r²SCAN, quasi-harmonic to first order, at constant pressure, with the electrons' part, if any run on FeCuAl (P4/nmm, #129) finished: heat capacity at constant pressure at 300 K by r2SCAN = 70.5 J/(mol K)
r²SCAN, quasi-harmonic to first order, at constant pressure, with the electrons' part, if any run on Ba3Hf2O7 (I4/mmm, #139) finished: heat capacity at constant pressure at 300 K by r2SCAN = 258 J/(mol K)
r²SCAN, quasi-harmonic to first order, at constant pressure, with the electrons' part, if any run on Sc4Ga3Si (Pmm2) finished: heat capacity at constant pressure at 300 K by r2SCAN = 192.0 J/(mol K)
r²SCAN, quasi-harmonic to first order, at constant pressure, with the electrons' part, if any run on AlTiSbO6 (P42nm, #102) finished: heat capacity at constant pressure at 300 K by r2SCAN = 158.4 J/(mol K)
r²SCAN, quasi-harmonic to first order, at constant pressure, with the electrons' part, if any run on Sr6Mg23In (Fm-3m, #225) finished: heat capacity at constant pressure at 300 K by r2SCAN = 738 J/(mol K)
r²SCAN, quasi-harmonic to first order, at constant pressure, with the electrons' part, if any run on FeCo4Ir (P4/mmm, #123) finished: heat capacity at constant pressure at 300 K by r2SCAN = 142.2 J/(mol K)
r²SCAN+rVV10, quasi-harmonic to first order, at constant pressure, with the electrons' part, if any run on LiBiSe2 (R-3m, #166) finished: heat capacity at constant pressure at 300 K by r2SCAN = 101.6 J/(mol K)
r²SCAN, quasi-harmonic to first order, at constant pressure, with the electrons' part, if any run on alpha-NbPd3 finished: heat capacity at constant pressure at 300 K by r2SCAN = 98.8 J/(mol K)
r²SCAN, quasi-harmonic to first order, at constant pressure, with the electrons' part, if any run on Suzuki-type Na6MgCl8 finished: heat capacity at constant pressure at 300 K by r2SCAN = 372 J/(mol K)
r²SCAN+rVV10, quasi-harmonic to first order, at constant pressure, with the electrons' part, if any run on GaSiP (Imm2, #44) finished: heat capacity at constant pressure at 300 K by r2SCAN = 63.3 J/(mol K)
r²SCAN, quasi-harmonic to first order, at constant pressure, with the electrons' part, if any run on Mg2VRh5B2 (P4/mbm, #127) finished: heat capacity at constant pressure at 300 K by r2SCAN = 223 J/(mol K)
r²SCAN, quasi-harmonic to first order, at constant pressure, with the electrons' part, if any run on ScTaMn3Co (P213, #198) finished: heat capacity at constant pressure at 300 K by r2SCAN = 142.8 J/(mol K)
r²SCAN, quasi-harmonic to first order, at constant pressure, with the electrons' part, if any run on clathrate-I Na4Si23 finished: heat capacity at constant pressure at 300 K by r2SCAN = 583 J/(mol K)
r²SCAN, quasi-harmonic to first order, at constant pressure, with the electrons' part, if any run on Y5ZrN6 (C2/m, #12) finished: heat capacity at constant pressure at 300 K by r2SCAN = 251 J/(mol K)
r²SCAN, quasi-harmonic to first order, at constant pressure, with the electrons' part, if any run on ScAl3Se6 (P-31c, #163) finished: heat capacity at constant pressure at 300 K by r2SCAN = 228 J/(mol K)
r²SCAN, quasi-harmonic to first order, at constant pressure, with the electrons' part, if any run on Ti3Nb3Sn2 (R32) finished: heat capacity at constant pressure at 300 K by r2SCAN = 198.4 J/(mol K)
r²SCAN, quasi-harmonic to first order, at constant pressure, with the electrons' part, if any run on MgPd2 (Pnma, #62) finished: heat capacity at constant pressure at 300 K by r2SCAN = 72.6 J/(mol K)
r²SCAN, quasi-harmonic to first order, at constant pressure, with the electrons' part, if any run on 4H-AlN finished: heat capacity at constant pressure at 300 K by r2SCAN = 30.0 J/(mol K) [experiment: AlN (wurtzite, P63mc): heat capacity 30.6 J/(mol K) (300 K)]
r²SCAN, quasi-harmonic to first order, at constant pressure, with the electrons' part, if any run on BaZnO2 (P3121, #152) finished: heat capacity at constant pressure at 300 K by r2SCAN = 87.6 J/(mol K)
r²SCAN, quasi-harmonic to first order, at constant pressure, with the electrons' part, if any run on NbPd2 (Immm, #71) finished: heat capacity at constant pressure at 300 K by r2SCAN = 74.1 J/(mol K)
r²SCAN, quasi-harmonic to first order, at constant pressure, with the electrons' part, if any run on ordered Mg0.25Zn0.75O (Cm, #8) finished: heat capacity at constant pressure at 300 K by r2SCAN = 39.2 J/(mol K)
r²SCAN, quasi-harmonic to first order, at constant pressure, with the electrons' part, if any run on AgZn3 (Pnma, #62) finished: heat capacity at constant pressure at 300 K by r2SCAN = 102.8 J/(mol K)
r²SCAN, quasi-harmonic to first order, at constant pressure, with the electrons' part, if any run on CaYZn10 (Pmmm, #47) finished: heat capacity at constant pressure at 300 K by r2SCAN = 299 J/(mol K)
r²SCAN, quasi-harmonic to first order, at constant pressure, with the electrons' part, if any run on Be2SiO4 (I-42d) finished: heat capacity at constant pressure at 300 K by r2SCAN = 96.6 J/(mol K) [experiment: Be2SiO4 (phenakite, R-3): heat capacity 93.5 J/(mol K) (298.15 K)]